Computed values

GAM gives TiCo4Ir3 (I4/mmm) (at 9 GPa) (remark: doubtful) a volume per atom of 12.6 Å^3/atom.
r2SCAN+rVV10 with HSE06 band edges predicts that Ru (0001) deposited on GaPO4 (01−12) (berlinite structure) has an n-type SBH of 2.09 eV.
In experiments on NiO (Fm-3m), the thermal conductivity is 0.4 W/(cm K) (273 K) and the thermal conductivity is 0.37 W/(cm K) (single crystal, 310 K). HSE06 gives rock-salt nickel monoxide (temperature: 300) (remark: without scattering by spins) a highest principal lattice thermal conductivity at room temperature from the Peierls–Boltzmann equation with the HSE06 hybrid functional of 40.03 W/(m·K), an orientation-averaged phonon thermal conductivity at room temperature excluding phonon-isotope scattering (BTE with the HSE06 hybrid functional) of 41.44 W/(m·K), a HSE06 lattice thermal conductivity in the a direction at room temperature from the phonon BTE of 40.03 W/(m·K), a phononic thermal conductivity κph parallel to the crystallographic b axis at room temperature from the BTE at the HSE06 level of 40.03 W/(m·K) and a component of the lattice thermal conductivity tensor along c at room temperature (DFT-HSE06, BTE) of 40.03 W/(m·K).
optB88-vdW gives an IrAgGe2(1 0 0) slab (No. 31) (7.4 Å thin film) (remark: doubtful: it includes the strain energy of another functional's geometry) a surface energy per unit area of 0.89 J m-2.
r2SCAN gives Li2CaOSe (No. 123) an electron effective mass of 0.41 m0.
r2SCAN gives TaRuRh2 (No. 123) a bare intraband plasma frequency ħω_p of 6.23 eV, a smallest eigenvalue of the unscreened plasma frequency tensor of 5.96 eV, a lowest bulk plasmon energy of 10.14 eV, a solar absorptance αs (opaque) of 37 %, a T_vis of a 10 nm film of 11 % and a width of the photon-energy range with hyperbolic dispersion of 0.00 eV.
AMSET without the carriers' screening of phonons (r2SCAN's bands fitted to HSE06's, with spin-orbit coupling) predicts that ordered In0.5Al0.5P (No. 122) (temperature: 300, bands: hse06, carriers: electrons, doping: 19) has a Seebeck coefficient calculated with AMSET at room temperature and an electron concentration of 10¹⁹ cm⁻³ of -195 μV/K, an AMSET-calculated power factor (PF) at room temperature, maximised over electron concentration of 11.8 μW/(cm K²), an AMSET power factor at room temperature and optimal electron doping along the most favourable axis of 18.0 μW/(cm K²), an AMSET n-type PF_best/PF_worst at room temperature and the optimal doping for the best axis of 1.6 and a ZT at optimal n-type doping (T = 300 K, assumed κL) of 0.20.
r2SCAN+SOC predicts that Ta2Pd3 (Fmmm) has a volume per atom of 15.9 Å^3/atom.
GW (G0W0@r2SCAN) gives Ga3PAs2 (No. 119) a calculated Eg (direct) of 1.971 eV.
r2SCAN shifted to the HSE06 gap predicts that Sr3In2O5F2 (No. 139) has a static refractive index n(0) of 1.78, an ε_inf of 3.17, a refractive index n (λ = 589 nm) of 1.81, an optical birefringence (λ → ∞) of 0.027, a Δn at 589 nm of 0.031 and an Abbe's number of 37.
r2SCAN gives a Fe7Co(1 0 1) slab (No. 123) (half a layer of Fe termination above 2 Fe and FeCo) an average surface energy of 2.77 J m-2 and an average tensile surface stress (τ11 + τ22)/2 of 1.4 N/m.
Experimentally, the interface of Si with CdSe has a valence band offset of 1.2 eV (Si's edge is the higher, amorphous Si on cleaved CdSe, photoemission) and a conduction band offset of 0.57 eV (Si's edge is the higher, amorphous Si on cleaved CdSe, staggered gaps, photoemission). r2SCAN+rVV10 with HSE06 band edges gives CdSe (100) (F-43m) on a Si (100) (Fd-3m) substrate a VBM of CdSe relative to Si of -0.71 eV and a CBM of CdSe relative to Si of -0.44 eV.
r2SCAN+rVV10 predicts that C14H8Br2 (P21) has a bandgap pressure coefficient αP of -82.5 meV/GPa, a calculated band-gap deformation potential dE_g/d ln V of 1.02 eV, a calculated derivative of the smallest direct gap with respect to ln V of 0.60 eV and a bulk modulus (K) of 12.3 GPa.
r2SCAN+rVV10 gives Bi2S6O21 (P-1) an average volume of bismuth atoms by Bader partitioning of 16.0 Å^3, an average volume of sulfur atoms by Bader partitioning of 3.7 Å^3 and an average volume of oxygen atoms by Bader partitioning of 15.2 Å^3.
MACE-MPA-0 (machine-learned potential) gives CoPdSn4 (P4/mmm) a formation energy of -0.23 eV atom⁻¹.
LAK gives the point defect Sn_{Al} (site 2 of 3) in Ga5Al3AsSb7 (No. 25) (1 of 6 replaced) (remark: doubtful: it includes the strain energy of another functional's geometry) a ΔE_sub of 0.96 eV.
HSE06 predicts that the Si_{In}-Zr_{In} complex in bixbyite indium sesquioxide (No. 206) has a binding energy for Fermi level at the host's own trapped hole's level (positive = bound) of -0.04 eV, a binding energy for EF = Ev + Eg/2 (positive = bound) of -0.04 eV, a binding energy for n-type limit, EF = Ec (positive = bound) of -0.04 eV and a binding energy for neutral defects (positive = bound) of -0.04 eV.
r2SCAN+rVV10 predicts that BiNi2Te3 (C2/m) has a bare intraband plasma frequency ħω_p of 3.43 eV, a smallest eigenvalue of the unscreened plasma frequency tensor of 2.45 eV, a lowest bulk plasmon energy of 17.49 eV, a localised surface plasmon Q factor (−ε1/ε2) for 633 nm light of 0.26, a solar absorptance αs (opaque) of 38 % and a T_vis of a 10 nm film of 22 %.
r2SCAN+rVV10 predicts that HgSn2As2 (No. 166) has a formation energy of 0.02 eV atom⁻¹.
r2SCAN + spin-orbit coupling gives ZnAlON (No. 29) a valence-band spin-splitting energy of 3 meV and a CB spin splitting of 0.00 meV.
HSE06 gives InVBr2F (No. 123) a calculated VBM–CBM gap of 1.61 eV.
HSE06 gives SrMg2Y (No. 123) an average DOS within approximately ±0.4 eV of the Fermi level of 0.750 states/eV per atom.
rSCAN predicts that Ga3BP4 (P-4m2) has a formation energy of -0.35 eV atom⁻¹.
r2SCAN predicts that Zr2RhPd (No. 26) has a color coordinate L* of 77, a color coordinate a* of 0.00, a CIELAB yellow-blue coordinate b* of 3 and a chroma (C*ab) of 3.